Computed values

Task: estimate the DFT (PBE) result for Cs2Ge2Br3I3 (#47).
Answer: volume of the conventional unit cell 396.3 Å³ and number of formula units Z 1

Task: estimate the DFT (r2SCAN) result for Li3ScBr4Cl2 (C2).
Answer: conventional cell volume 477.4 Å³ and number of formula units Z 2